crystal & symmetry & case & theory & remark & result & experimental value \\
\hline
P63/mmc ScAl3C3(0001) on Cm ScAl3N4(010) [wurtzite (11-20)] & - & - & r²SCAN+rVV10 with HSE06 band edges & - & valence band step from ScAl$_3$N$_4$ to ScAl$_3$C$_3$ 2.76 eV; conduction band step from ScAl$_3$N$_4$ to ScAl$_3$C$_3$ -1.55 eV & - \\
V$_6$Mo$_5$Ge & Immm & - & DFT (r2SCAN) & - & single-crystal elastic constant C11 328 GPa; single-crystal elastic constant C12 158 GPa; single-crystal elastic constant C13 190 GPa; single-crystal elastic constant C22 371 GPa; single-crystal elastic constant C23 155 GPa; single-crystal elastic constant C33 330 GPa & - \\
BaAs$_3$ & C2/m & under biaxial strain of +1.6% in the (001) plane & DFT-LDA & - & near-Fermi-level density of states (DOS, window half-width ≈ 0.2 eV) 0.116 states/eV per atom & - \\
Pd$_2$Au$_3$Bi$_2$ & P$\bar{1}$ & - & DFT (r2SCAN) & - & orbital-resolved DOS at E$_F$ for Pd 4d (eV⁻¹ per Pd atom) 0.30; orbital-resolved DOS at E$_F$ for Au 5d (eV⁻¹ per Au atom) 0.091; orbital-resolved DOS at E$_F$ for Bi 6s (eV⁻¹ per Bi atom) 0.036; orbital-resolved DOS at E$_F$ for Bi 6p (eV⁻¹ per Bi atom) 0.58 & - \\
sigma-Ta2Al & P42/mnm & - & DFT (PBE) & - & heat of formation -0.3 eV atom⁻¹ & formation enthalpy = -34.2 kJ/mol, or -0.118 eV/atom (298 K, Knudsen effusion mass spectrometry) \\
alpha-alumina & R$\bar{3}$c & N–Zn complex (NO–ZnAl) & hybrid DFT (HSE06) & the host may rearrange around N_O–Zn_Al(+3) & total magnetic moment in charge state +3 1 Bohr magnetons & - \\
La$_3$Al$_4$Sn$_2$ & C2/m & - & DFT (r2SCAN) & - & imaginary dielectric function ε$_2$ (interband only) at 0.5 eV 14; imaginary dielectric function ε$_2$ (interband only) at 0.75 eV 19; imaginary dielectric function ε$_2$ (interband only) at 1 eV 27; imaginary dielectric function ε$_2$ (interband only) at 1.25 eV 31; imaginary dielectric function ε$_2$ (interband only) at 1.5 eV 30; imaginary dielectric function ε$_2$ (interband only) at 2 eV 16 & - \\
melt-quenched amorphous Ge–Sb–Te–Se (34 at.% Ge, 13 at.% Sb, 23 at.% Te and 30 at.% Se) & - & - & r²SCAN+rVV10 & a learned potential made the glass; this method failed its lab check; its conductivities tend to be low & Allen–Feldman thermal conductivity κ$_{AF}$ at T = 100 K 0.145 W/(m·K); Allen–Feldman thermal conductivity κ$_{AF}$ at T = 150 K 0.152 W/(m·K); Allen–Feldman thermal conductivity κ$_{AF}$ at T = 200 K 0.155 W/(m·K); Allen–Feldman thermal conductivity κ$_{AF}$ at T = 250 K 0.156 W/(m·K); Allen–Feldman thermal conductivity κ$_{AF}$ at T = 400 K 0.158 W/(m·K); Allen–Feldman thermal conductivity κ$_{AF}$ at T = 500 K 0.158 W/(m·K) & - \\
ZnNi9O10 & P-1 & (120) surface & r²SCAN+U & - & γ$_{surf}$ 1.1 J/m² & - \\
La$_2$Cu$_2$Al & P4/mbm & - & DFT (r2SCAN) & - & electric field gradient (EFG) V$_{zz}$ at lanthanum nuclei 4.42 ×10²¹ V/m²; EFG asymmetry parameter η at the La site 0.47; magnitude of the La quadrupole coupling constant 22.0 MHz; frequency of the uppermost La NQR line 4.61 MHz; electric field gradient (EFG) V$_{zz}$ at copper nuclei 6.65 ×10²¹ V/m²; EFG asymmetry parameter η at the Cu site 0.16 & - \\
Ce$_2$AgAuSi$_2$ & P3m1 & ε_[1$\bar{1}$00] = -4.5%, uniaxial & DFT (PBEsol) & doubtful: the average over energy may be far from the value at the Fermi level itself, and can even change the other way & near-Fermi-level density of states (DOS, window half-width ≈ 0.2 eV) 2.753 states/eV per atom & - \\
Rh in contact with amorphous HfSiO$_4$ & - & - & DFT (r2SCAN) & a learned potential made the glass & work function of the metal surface exposed by separating the interface 4.758 eV; work of separation with slabs frozen at the interface geometry 0.957 J/m² & - \\
InGa2P3 & Cc & - & r²SCAN+D3(BJ)-ATM & - & theoretical band gap E$_g$ 1.8 eV & - \\
Cs$_3$Tl$_2$Te$_4$ & C2/c & - & r²SCAN+rVV10 & - & theoretical band gap E$_g$ 0.0 eV & - \\
Ca$_4$Mg$_3$Au & P4/mmm & - & DFT (r2SCAN) & - & single-crystal elastic constant C11 50.2 GPa; single-crystal elastic constant C12 20.1 GPa; single-crystal elastic constant C13 26.9 GPa; single-crystal elastic constant C33 32.2 GPa; single-crystal elastic constant C44 28.4 GPa; single-crystal elastic constant C66 13.8 GPa & - \\
SnIr$_2$Te$_6$ & C2/m & - & r²SCAN+rVV10 & - & mean interband ε″ (800–2500 nm) 19 & - \\